Simulation summary

Formula & Space group & Case & Theory & Result \\
\hline
AgRhMgY & F$\bar{4}$3m & - & DFT-r2SCAN & energy above hull 95 meV/atom; cohesive energy 3.98 eV/atom; states at Fermi level 0.63 per eV per atom; unenhanced Sommerfeld coefficient 5.96 mJ/(mol K²); density 6.99 g/cm³ \\
Al$_{6}$Ca$_{3}$LiO$_{12}$ & P6$_{3}$mc & - & r2SCAN, quasi-harmonic to first order, at constant pressure, with the electrons' part, if any & heat capacity at constant pressure at 300 K by r2SCAN 383 J/(mol K) \\
1T-MoTe$_{2}$ & - & - & PBEsol+DMFT & electronic heat capacity coefficient γ 2.859 mJ/(mol K²) \\
Hf$_{3}$YN$_{4}$ & Cmmm & - & r2SCAN, harmonic, at constant volume & harmonic heat capacity at 298 K by r2SCAN 160.0 J/(mol K) \\
TiHf$_{2}$Te$_{6}$ & P$\bar{3}$m1 & - & PBEsol+DMFT & electronic heat capacity coefficient γ 5.940 mJ/(mol K²) \\
Ru$_{2}$LiNaO$_{4}$ & Fdd2 & - & PBEsol+DMFT & electronic heat capacity coefficient γ 16.024 mJ/(mol K²) \\
Ga$_{4}$Ir$_{2}$RuCa & R$\bar{3}$m & - & DFT-r2SCAN & energy above hull 49 meV/atom; cohesive energy 4.78 eV/atom; states at Fermi level 0.36 per eV per atom; unenhanced Sommerfeld coefficient 6.88 mJ/(mol K²); density 9.98 g/cm³; formation energy with spin-orbit coupling -0.519 eV/atom \\
Au$_{7}$K$_{3}$ & Cmmm & - & r2SCAN, harmonic, at constant volume & harmonic heat capacity at 298 K by r2SCAN 245 J/(mol K) \\
Bi$_{2}$In$_{5}$Ca & Pbam & - & r2SCAN+rVV10 & energy above hull 64 meV/atom; cohesive energy 2.77 eV/atom; states at Fermi level 0.33 per eV per atom; unenhanced Sommerfeld coefficient 6.32 mJ/(mol K²); density 7.74 g/cm³; formation energy with spin-orbit coupling -0.196 eV/atom \\
AlTaO4 & I41md & - & DFT-r2SCAN & vibrational entropy (50 K) 4.8 J/(mol K); vibrational entropy (100 K) 18.6 J/(mol K); vibrational entropy (200 K) 56.4 J/(mol K); vibrational entropy (298 K) 93.6 J/(mol K); vibrational entropy (600 K) 179.4 J/(mol K); vibrational entropy (1000 K) 250.8 J/(mol K) \\
ZnCa$_{2}$PN & P2$_{1}$/m & - & DFT-r2SCAN & vibrational entropy (50 K) 8.0 J/(mol K); vibrational entropy (100 K) 34.5 J/(mol K); vibrational entropy (200 K) 89.0 J/(mol K); vibrational entropy (298 K) 130.0 J/(mol K); vibrational entropy (600 K) 211.0 J/(mol K); vibrational entropy (1000 K) 273.5 J/(mol K) \\
SnGaRh & F$\bar{4}$3m & - & DFT-r2SCAN & energy above hull 86 meV/atom; cohesive energy 4.26 eV/atom; states at Fermi level 0.50 per eV per atom; unenhanced Sommerfeld coefficient 3.51 mJ/(mol K²); density 8.51 g/cm³; formation energy with spin-orbit coupling -0.411 eV/atom \\
Y3Pd2Sn4 & C2/m & - & DFT-r2SCAN & energy above hull 75 meV/atom; cohesive energy 4.53 eV/atom; states at Fermi level 0.57 per eV per atom; unenhanced Sommerfeld coefficient 12.15 mJ/(mol K²); density 7.34 g/cm³; formation energy with spin-orbit coupling -0.797 eV/atom \\
RbOH·H$_{2}$O & Cmc2$_{1}$ & - & DFT-r2SCAN & isochoric heat capacity (50 K) 29.4 J/(mol K); isochoric heat capacity (100 K) 50.4 J/(mol K); isochoric heat capacity (200 K) 69.0 J/(mol K); isochoric heat capacity (298 K) 81.6 J/(mol K); isochoric heat capacity (600 K) 105.0 J/(mol K); isochoric heat capacity (1000 K) 121.8 J/(mol K) \\
LaPt6B2 & P6/mmm & - & DFT-r2SCAN & energy above hull 0.0 meV/atom; cohesive energy 6.36 eV/atom; states at Fermi level 0.30 per eV per atom; unenhanced Sommerfeld coefficient 6.39 mJ/(mol K²); density 14.54 g/cm³; formation energy with spin-orbit coupling -0.722 eV/atom \\
Zn$_{6}$Au$_{5}$Pt & Immm & - & DFT-r2SCAN & energy above hull 18 meV/atom; cohesive energy 2.92 eV/atom; states at Fermi level 0.24 per eV per atom; unenhanced Sommerfeld coefficient 6.8 mJ/(mol K²); density 14.14 g/cm³; formation energy with spin-orbit coupling -0.279 eV/atom \\
Th5BS4 & I4/m & - & DFT-r2SCAN & energy above hull 9 meV/atom; cohesive energy 6.51 eV/atom; states at Fermi level 0.50 per eV per atom; unenhanced Sommerfeld coefficient 11.9 mJ/(mol K²); density 9.22 g/cm³; formation energy with spin-orbit coupling -1.726 eV/atom \\
GaHgBr & P3m1 & - & r2SCAN+rVV10 & energy above hull 139 meV/atom; cohesive energy 2.03 eV/atom; states at Fermi level 0.011 per eV per atom; unenhanced Sommerfeld coefficient 0.09 mJ/(mol K²); density 6.85 g/cm³; formation energy with spin-orbit coupling -0.264 eV/atom \\
Ca5GaBi6 & C2/m & - & r2SCAN+rVV10 & energy above hull 105 meV/atom; cohesive energy 3.15 eV/atom; states at Fermi level 0.43 per eV per atom; unenhanced Sommerfeld coefficient 12.2 mJ/(mol K²); density 7.19 g/cm³; formation energy with spin-orbit coupling -0.692 eV/atom \\
Cr$_{2}$TaB$_{4}$ & Immm & - & DFT-r2SCAN & energy above hull 12 meV/atom; cohesive energy 6.22 eV/atom; states at Fermi level 0.42 per eV per atom; unenhanced Sommerfeld coefficient 6.93 mJ/(mol K²); density 8.70 g/cm³; formation energy with spin-orbit coupling -0.547 eV/atom \\
Ca$_{7}$Sr$_{3}$Ba$_{2}$ & P2/m & - & DFT-r2SCAN & energy above hull 88 meV/atom; cohesive energy 1.92 eV/atom; states at Fermi level 0.89 per eV per atom; unenhanced Sommerfeld coefficient 25.1 mJ/(mol K²); density 2.21 g/cm³ \\
GaPtTcTi & F$\bar{4}$3m & - & DFT-r2SCAN & energy above hull 0.0 meV/atom; cohesive energy 5.62 eV/atom; states at Fermi level 0.03 per eV per atom; unenhanced Sommerfeld coefficient 0.28 mJ/(mol K²); density 11.77 g/cm³; formation energy with spin-orbit coupling -0.748 eV/atom \\
olivine-type Ca$_{2}$SiS$_{4}$ & - & - & DFT-r2SCAN & vibrational entropy (50 K) 15.4 J/(mol K); vibrational entropy (100 K) 55.3 J/(mol K); vibrational entropy (200 K) 131.6 J/(mol K); vibrational entropy (298 K) 189.0 J/(mol K); vibrational entropy (600 K) 301.7 J/(mol K); vibrational entropy (1000 K) 389.2 J/(mol K) \\
Pd5InP & P4/mmm & on the lattice of Ni5InP & PBEsol+DMFT & electronic heat capacity coefficient γ 1.932 mJ/(mol K²) \\